DFT results

Calculations on La2BeSiN (P21/m) with r2SCAN yield an interband ε2 (0.5 eV) of 16, an interband ε2 (0.75 eV) of 15, an interband ε2 (1 eV) of 18, an interband ε2 (1.25 eV) of 18, an interband ε2 (1.5 eV) of 12 and an interband ε2 (2 eV) of 11.

With r2SCAN, we obtain for La5Pb3As (P63/mcm) an interband ε2 (3 eV) of 12 and an interband ε2 (5 eV) of 8.2.